* Zr2VN3 [Amm2]: r2SCAN unit cell volume 133.4 Å³, number of formula units Z 2
* In3Sb2P [I-4m2]: PBE unit cell volume (12 atoms) 396.1 Å³
* MgZnS2 [P3m1]: PBEsol volume of the unit cell 83.26 Å³, number of formula units Z 1, volume per atom 20.81 Å³
* Rb5KAt6 [C2/m]: r2SCAN+rVV10 unit cell volume (24 atoms) 1227 Å³
* Sr3S2I2 [C2/m]: r2SCAN+rVV10 unit-cell volume 495.5 Å³, number of formula units Z 2
* BaNbS3 [Pm-3m]: PET-MAD-S 1.6 (machine-learned potential) conventional cell volume 116.4 Å³, number of atoms in the cell 5, volume per atom 23.29 Å³
* Ti3C2O2 [R-3m]: r2SCAN cell volume (hexagonal axes, Z = 3) 227.8 Å³, volume per atom 10.85 Å³
* Ga7P2Bi2Sb3 [R3m]: PBEsol conventional cell volume (hexagonal axes) 1128 Å³, number of formula units Z 3
* VW4Re4 [I4/mmm]: r2SCAN cell volume V 271.8 Å³, number of atoms in the cell 18
* Pb3HfTi2Se9 [Cmmm]: PBEsol unit cell volume 775.6 Å³, number of formula units Z 2
* InTe [Fm-3m]: MACE-MPA-0 (machine-learned potential) conventional cell volume 249.5 Å³, number of formula units Z 4
* Ta6CrRu [I4/mmm]: MACE-MPA-0 (machine-learned potential) unit cell volume 268.8 Å³, number of atoms in the cell 16
* SiGe [P3m1]: PBE unit cell volume 132.6 Å³, number of atoms in the cell 6
* Zr4BN [Imma]: r2SCAN volume of the unit cell (24 atoms) 423.1 Å³
* InAl3As3P [Pm]: HSE06 volume of the unit cell 188.2 Å³, number of formula units Z 1, volume per atom 23.52 Å³
* Fe8Al2Si [C2/m]: r2SCAN volume of the conventional unit cell 263.6 Å³, number of formula units Z 2
* Ga6AlN7 [I-4m2]: r2SCAN cell volume 314.6 Å³, number of formula units Z 2
* Hf2Ti3O10 [R-3m]: PBE cell volume (hexagonal axes, 45 atoms) 450.2 Å³
* GeGa2O4 [Ama2]: MACE-MPA-0 (machine-learned potential) unit cell volume 433.0 Å³, number of atoms in the cell 28, volume per atom 15.46 Å³
* Cu2CaGeSe4 [I-42m]: r2SCAN cell volume 383.4 Å³, number of atoms in the cell 16, volume per atom 23.96 Å³
* ScNi2Al [Fm-3m]: r2SCAN unit cell volume 216.5 Å³, number of formula units Z 4
* HBO2 [P212121]: r2SCAN unit cell volume (Z = 4) 110.4 Å³, volume per atom 6.900 Å³
* C11b Hf2Cu: PBEsol unit cell volume 108.1 Å³, number of atoms in the cell 6
* CaPt2GaPb [P4/nmm]: PET-MAD-S 1.6 (machine-learned potential) cell volume V 213.1 Å³, number of formula units Z 2